First-principles data

Within HSE06 hybrid DFT, InPRb (C2/m, monoclinic) is found to have a volume of the conventional unit cell of 350.7 Å³ and a number of atoms in the cell of 12.
AsB5Bi2P2 (C2, monoclinic) was studied in DFT (PBEsol), where its unit cell volume (Z = 2) equals 297.2 Å³.
YLuO3 (P3m1) was studied in DFT (PBE), where its unit-cell volume equals 66.83 Å³ and its number of formula units Z equals 1.
Within DFT (PBE), BaHf3O6 (P4/mmm) is found to have a volume of the unit cell (10 atoms) of 140.5 Å³.